Calculated properties

calcium orthostannate in Imma, V$_{Ca}$ defect, on the 4e position, fractional coordinates 0, 0.25, 0.61; r2SCAN with HSE06 band edges; zero phonon line (electron capture at charge -1): 1.63 eV; relaxation energy (electron capture at charge -1): 1.08 eV; mean phonon energy (electron capture at charge -1): 54 meV; lower bound on the Huang Rhys factor (electron capture at charge -1): 19.8; classical barrier to nonradiative capture (electron capture at charge -1): 0.07 eV
VTaO$_5$ in P2$_1$/c, Ta$_{i}$ defect; r2SCAN with HSE06 band edges (remark: further charges may be stable); zero phonon line (hole capture at charge +4): 2.67 eV; relaxation energy (hole capture at charge +4): 1.17 eV; mean phonon energy (hole capture at charge +4): 88 meV; lower bound on the Huang Rhys factor (hole capture at charge +4): 13.3; classical barrier to nonradiative capture (hole capture at charge +4): 0.48 eV; emission peak if radiative (hole capture at charge +4): 1.50 eV
BeHgS$_2$ in Pna2$_1$, S$_{Hg}$ defect; r2SCAN with HSE06 band edges; zero phonon line (hole capture at charge -1): 1.57 eV; relaxation energy (hole capture at charge -1): 0.92 eV; mean phonon energy (hole capture at charge -1): 19 meV; classical barrier to nonradiative capture (hole capture at charge -1): 0.12 eV; emission peak if radiative (hole capture at charge -1): 0.66 eV; emission width at 300 K (hole capture at charge -1): 0.52 eV
Bi$_2$Sr$_2$O$_2$Se$_3$ in C2/m, Ni$_{Bi}$ defect; r2SCAN with HSE06 band edges (remark: further charges may be stable); zero phonon line (hole capture at charge -2): 1.33 eV; relaxation energy (hole capture at charge -2): 0.97 eV; mean phonon energy (hole capture at charge -2): 23 meV; lower bound on the Huang Rhys factor (hole capture at charge -2): 41.6; classical barrier to nonradiative capture (hole capture at charge -2): 0.03 eV
In2AsP in P-4m2, Cr on In's site; r2SCAN+rVV10 with HSE06 band edges; zero phonon line (electron capture at charge +1): 0.66 eV; relaxation energy (electron capture at charge +1): 0.22 eV; mean phonon energy (electron capture at charge +1): 28 meV; lower bound on the Huang Rhys factor (electron capture at charge +1): 8.1; classical barrier to nonradiative capture (electron capture at charge +1): 0.21 eV; emission peak if radiative (electron capture at charge +1): 0.44 eV
BaAl2(P2O7)2 in P-1, Ti on Al's site; r2SCAN with HSE06 band edges; zero phonon line (hole capture at charge 0): 3.95 eV; relaxation energy (hole capture at charge 0): 1.12 eV; mean phonon energy (hole capture at charge 0): 106 meV; lower bound on the Huang Rhys factor (hole capture at charge 0): 10.5; classical barrier to nonradiative capture (hole capture at charge 0): 1.79 eV; emission peak if radiative (hole capture at charge 0): 2.83 eV
Y3Cu3Sb4 in I-43d, Y on Cu's site; r2SCAN with HSE06 band edges (remark: further charges may be stable); zero phonon line (hole capture at charge +1): 0.48 eV; relaxation energy (hole capture at charge +1): 0.08 eV; emission peak if radiative (hole capture at charge +1): 0.40 eV; emission width at 300 K (hole capture at charge +1): 0.15 eV
NbMg$_2$N$_3$ in C2/c, Nb$_{Mg}$ defect; r2SCAN with HSE06 band edges (remark: further charges may be stable); zero phonon line (hole capture at charge +2): 1.47 eV; relaxation energy (hole capture at charge +2): 0.42 eV; mean phonon energy (hole capture at charge +2): 73 meV; lower bound on the Huang Rhys factor (hole capture at charge +2): 5.7; classical barrier to nonradiative capture (hole capture at charge +2): 0.67 eV; emission peak if radiative (hole capture at charge +2): 1.06 eV
ScAlO3 perovskite in Pnma, Mg on Sc's site; r2SCAN with HSE06 band edges (remark: further charges may be stable); zero phonon line (electron capture at charge 0): 5.58 eV; relaxation energy (electron capture at charge 0): 1.41 eV; mean phonon energy (electron capture at charge 0): 64 meV; lower bound on the Huang Rhys factor (electron capture at charge 0): 22.0; classical barrier to nonradiative capture (electron capture at charge 0): 3.09 eV; emission peak if radiative (electron capture at charge 0): 4.17 eV
TiSc$_2$CaO$_6$ in R3, Zr$_{Sc}$ defect, Wyck. 3a, frac. coords. 0 0 0.22; r2SCAN with HSE06 band edges (remark: further charges may be stable); zero phonon line (hole capture at charge 0): 4.13 eV; relaxation energy (hole capture at charge 0): 0.99 eV; mean phonon energy (hole capture at charge 0): 71 meV; lower bound on the Huang Rhys factor (hole capture at charge 0): 13.9; classical barrier to nonradiative capture (hole capture at charge 0): 2.49 eV; emission peak if radiative (hole capture at charge 0): 3.14 eV
CuBSe$_2$ in Pna2$_1$, F$_{Se}$ defect, Wyck. 4a, frac. coords. 0.11 0.14 0.61; r2SCAN with HSE06 band edges; zero phonon line (hole capture at charge 0): 1.38 eV; relaxation energy (hole capture at charge 0): 0.36 eV; mean phonon energy (hole capture at charge 0): 41 meV; lower bound on the Huang Rhys factor (hole capture at charge 0): 8.9; classical barrier to nonradiative capture (hole capture at charge 0): 0.71 eV; emission peak if radiative (hole capture at charge 0): 1.02 eV
β-silicon nitride, Pt$_{Si}$ defect; hybrid DFT (HSE06); zero phonon line (hole capture at charge -2): 3.27 eV; relaxation energy (hole capture at charge -2): 0.90 eV; mean phonon energy (hole capture at charge -2): 72 meV; lower bound on the Huang Rhys factor (hole capture at charge -2): 12.4; classical barrier to nonradiative capture (hole capture at charge -2): 1.57 eV; emission peak if radiative (hole capture at charge -2): 2.37 eV
pyrochlore Y2Ge2O7 in Fd-3m, Ge on Y's site; r2SCAN with HSE06 band edges; zero phonon line (hole capture at charge -1): 3.07 eV; relaxation energy (hole capture at charge -1): 1.51 eV; mean phonon energy (hole capture at charge -1): 46 meV; lower bound on the Huang Rhys factor (hole capture at charge -1): 32.6; classical barrier to nonradiative capture (hole capture at charge -1): 0.40 eV; emission peak if radiative (hole capture at charge -1): 1.56 eV
Hf$_3$Ba$_2$O$_8$ in C2/m, V$_{Ba}$ defect; r2SCAN with HSE06 band edges; zero phonon line (electron capture at charge -1): 4.16 eV; relaxation energy (electron capture at charge -1): 1.50 eV; mean phonon energy (electron capture at charge -1): 49 meV; lower bound on the Huang Rhys factor (electron capture at charge -1): 30.8; classical barrier to nonradiative capture (electron capture at charge -1): 1.17 eV; emission peak if radiative (electron capture at charge -1): 2.65 eV
Ca4Ta2O9 in P21/c, Tm on Ca's site, site 2d at 0.5 0 0.5; r2SCAN with HSE06 band edges (remark: further charges may be stable); zero phonon line (hole capture at charge 0): 5.05 eV; relaxation energy (hole capture at charge 0): 0.79 eV; mean phonon energy (hole capture at charge 0): 81 meV; lower bound on the Huang Rhys factor (hole capture at charge 0): 9.8; classical barrier to nonradiative capture (hole capture at charge 0): 5.75 eV; emission peak if radiative (hole capture at charge 0): 4.26 eV
magnesium orthogermanate in Pnma, Cl$_{O}$ defect, Wyckoff 8d, x = 0.16, y = 0.52, z = 0.27; r2SCAN with HSE06 band edges; zero phonon line (hole capture at charge -1): 4.39 eV
NH$_4$ScAs$_2$O$_7$ in P2$_1$/c, Mg$_{Sc}$ defect; r2SCAN with HSE06 band edges (remark: further charges may be stable; The perfect crystal gains by a distortion that a defect or a carrier set off in another calculation, so it is probably unstable at 0 K, and these numbers are for the undistorted form); zero phonon line (electron capture at charge 0): 4.17 eV; relaxation energy (electron capture at charge 0): 1.37 eV; mean phonon energy (electron capture at charge 0): 75 meV; lower bound on the Huang Rhys factor (electron capture at charge 0): 18.4; classical barrier to nonradiative capture (electron capture at charge 0): 1.43 eV; emission peak if radiative (electron capture at charge 0): 2.80 eV